Simulation summary

We ran r2SCAN with spin–orbit coupling on Sr₃MnHf₂O₉ [P3̄m1] and found that its magnetic anisotropy constant K is 0.0078 MJ/m³ and its magnetic anisotropy energy (MAE) is 0.0094 meV per magnetic atom. We ran r2SCAN with spin–orbit coupling on Li(O₂)₄ [R3̄m] and found that its magnetic anisotropy constant K is -0.31 MJ/m³, its magnetic anisotropy energy (MAE) is -0.025 meV per magnetic atom and its spin magnetization is 0.33 T. We ran r2SCAN with spin–orbit coupling on CaRh₂Cu₄ [I4/mmm] and found that its magnetic anisotropy constant K is -4.81 MJ/m³, its magnetic anisotropy energy (MAE) is -1.5 meV per magnetic atom and its spin magnetization is 0.14 T. We ran r2SCAN with spin–orbit coupling on Co4Ni8Pt [C2/m] and found that its magnetic anisotropy constant K is 0.93 MJ/m³, its magnetic anisotropy energy (MAE) is 0.069 meV per magnetic atom, its anisotropy field is 2.1 T, its magnetic hardness parameter κ is 0.96, its upper limit of the energy product is 250 kJ/m³ and its spin magnetization is 1.12 T. When Fe₂Ir₃ [R3̄m] is calculated with r2SCAN with spin–orbit coupling, the magnetic anisotropy constant K is 12.7 MJ/m³ and the magnetic anisotropy energy (MAE) is 2.7 meV per magnetic atom. When FeGeSbO₆ [P3̄1c] is calculated with r2SCAN with spin–orbit coupling, the magnetic anisotropy constant K is -0.33 MJ/m³ and the magnetic anisotropy energy (MAE) is -0.19 meV per magnetic atom. When Y3Fe8Co [R-3m] is calculated with r2SCAN with spin–orbit coupling, the magnetic anisotropy constant K is -0.40 MJ/m³, the magnetic anisotropy energy (MAE) is -0.052 meV per magnetic atom and the spin magnetization is 1.18 T. We ran r2SCAN with spin–orbit coupling on Mn₂SiF₈ [C2/m] and found that its magnetic anisotropy constant K is 0.023 MJ/m³ and its magnetic anisotropy energy (MAE) is 0.0087 meV per magnetic atom. When Fe4Co8Al3Si [R-3m] is calculated with r2SCAN with spin–orbit coupling, the magnetic anisotropy constant K is -0.015 MJ/m³, the magnetic anisotropy energy (MAE) is -0.0014 meV per magnetic atom and the spin magnetization is 1.36 T. When NbVFe [Imma] is calculated with r2SCAN with spin–orbit coupling, the magnetic anisotropy constant K is 1.47 MJ/m³, the magnetic anisotropy energy (MAE) is 0.39 meV per magnetic atom, the anisotropy field is 8.9 T, the magnetic hardness parameter κ is 3.28, the upper limit of the energy product is 34 kJ/m³ and the spin magnetization is 0.41 T. When Y₂CrAgC [P4/mmm] is calculated with r2SCAN with spin–orbit coupling, the magnetic anisotropy constant K is -0.69 MJ/m³, the magnetic anisotropy energy (MAE) is -0.42 meV per magnetic atom and the spin magnetization is 0.30 T. We ran r2SCAN with spin–orbit coupling on Cs₂CrCl₆ [P6₃mc] and found that its magnetic anisotropy constant K is -0.22 MJ/m³, its magnetic anisotropy energy (MAE) is -0.35 meV per magnetic atom and its spin magnetization is 0.09 T. When Sc3Co7Zn2 [R-3m] is calculated with r2SCAN with spin–orbit coupling, the magnetic anisotropy constant K is 0.80 MJ/m³, the magnetic anisotropy energy (MAE) is 0.12 meV per magnetic atom, the anisotropy field is 3.1 T, the magnetic hardness parameter κ is 1.57, the upper limit of the energy product is 82 kJ/m³ and the spin magnetization is 0.64 T. When Fe₆CN [R3̄] is calculated with r2SCAN with spin–orbit coupling, the magnetic anisotropy constant K is 1.22 MJ/m³, the magnetic anisotropy energy (MAE) is 0.10 meV per magnetic atom, the anisotropy field is 1.5 T, the magnetic hardness parameter κ is 0.60, the upper limit of the energy product is 837 kJ/m³ and the spin magnetization is 2.05 T. We ran r2SCAN with spin–orbit coupling on ScVRu [Cmcm] and found that its magnetic anisotropy constant K is 0.059 MJ/m³ and its magnetic anisotropy energy (MAE) is 0.018 meV per magnetic atom. We ran r2SCAN with spin–orbit coupling on Ca2Mn2O7 [P-1] and found that its magnetic anisotropy constant K is 0.071 MJ/m³ and its magnetic anisotropy energy (MAE) is 0.031 meV per magnetic atom. When Li₃Al₂CrO₆ [C2/m] is calculated with r2SCAN with spin–orbit coupling, the magnetic anisotropy constant K is 0.084 MJ/m³ and the magnetic anisotropy energy (MAE) is 0.052 meV per magnetic atom. We ran r2SCAN with spin–orbit coupling on Cu₂MnAlTe₄ [I4̄2m] and found that its magnetic anisotropy constant K is 0.20 MJ/m³, its magnetic anisotropy energy (MAE) is 0.27 meV per magnetic atom, its anisotropy field is 2.3 T, its magnetic hardness parameter κ is 2.31, its upper limit of the energy product is 9 kJ/m³ and its spin magnetization is 0.21 T. When Y₂CoIr₃ [R3̄m] is calculated with r2SCAN with spin–orbit coupling, the magnetic anisotropy constant K is 3.71 MJ/m³ and the magnetic anisotropy energy (MAE) is 2.4 meV per magnetic atom. When Fe₃Ir₃Ga₂ [Pmmm] is calculated with r2SCAN with spin–orbit coupling, the magnetic anisotropy constant K is 4.12 MJ/m³ and the magnetic anisotropy energy (MAE) is 0.91 meV per magnetic atom. When Nb2VPt [P42/mmc] is calculated with r2SCAN with spin–orbit coupling, the magnetic anisotropy constant K is 1.91 MJ/m³ and the magnetic anisotropy energy (MAE) is 0.78 meV per magnetic atom. When MnIrPtGa [I4̄m2] is calculated with r2SCAN with spin–orbit coupling, the magnetic anisotropy constant K is 11.9 MJ/m³ and the magnetic anisotropy energy (MAE) is 4.2 meV per magnetic atom. When SrMnAl₄ [Pmma] is calculated with r2SCAN with spin–orbit coupling, the magnetic anisotropy constant K is 0.028 MJ/m³, the magnetic anisotropy energy (MAE) is 0.021 meV per magnetic atom, the anisotropy field is 0.28 T, the magnetic hardness parameter κ is 0.76, the upper limit of the energy product is 12 kJ/m³ and the spin magnetization is 0.25 T. We ran r2SCAN with spin–orbit coupling on LaFeRuGe₂ [I4̄m2] and found that its magnetic anisotropy constant K is -0.81 MJ/m³ and its magnetic anisotropy energy (MAE) is -0.47 meV per magnetic atom. We ran r2SCAN with spin–orbit coupling on VPt₆Zn [P4/mmm] and found that its magnetic anisotropy constant K is 1.79 MJ/m³ and its magnetic anisotropy energy (MAE) is 1.3 meV per magnetic atom. We ran r2SCAN with spin–orbit coupling on MnPt₁₂Cu₃ [P4/mmm] and found that its magnetic anisotropy constant K is -1.35 MJ/m³, its magnetic anisotropy energy (MAE) is -2.0 meV per magnetic atom and its spin magnetization is 0.25 T. We ran r2SCAN with spin–orbit coupling on CrPd9Zn2 [P4/mmm] and found that its magnetic anisotropy constant K is -0.20 MJ/m³ and its magnetic anisotropy energy (MAE) is -0.22 meV per magnetic atom. When Rh₂CrSn [I4/mmm] is calculated with r2SCAN with spin–orbit coupling, the magnetic anisotropy constant K is -2.74 MJ/m³ and the magnetic anisotropy energy (MAE) is -1.0 meV per magnetic atom. We ran r2SCAN with spin–orbit coupling on FeNiPt₂ [Pmmm] and found that its magnetic anisotropy constant K is 6.63 MJ/m³, its magnetic anisotropy energy (MAE) is 1.1 meV per magnetic atom, its anisotropy field is 16 T, its magnetic hardness parameter κ is 2.72, its upper limit of the energy product is 225 kJ/m³ and its spin magnetization is 1.06 T. We ran r2SCAN with spin–orbit coupling on Sr₂FeSbO₆ [I4/m] and found that its magnetic anisotropy constant K is -0.22 MJ/m³ and its magnetic anisotropy energy (MAE) is -0.17 meV per magnetic atom. When NbFeRuZn [I-4m2] is calculated with r2SCAN with spin–orbit coupling, the magnetic anisotropy constant K is -1.02 MJ/m³ and the magnetic anisotropy energy (MAE) is -0.36 meV per magnetic atom. We ran r2SCAN with spin–orbit coupling on Ti4VRu3 [Pmmm] and found that its magnetic anisotropy constant K is 0.064 MJ/m³ and its magnetic anisotropy energy (MAE) is 0.047 meV per magnetic atom.